Simulation summary

NaEuAsS4 (Ama2, orthorhombic) | r2SCAN meta-GGA | unit cell volume (Z = 4): 674.2 Å³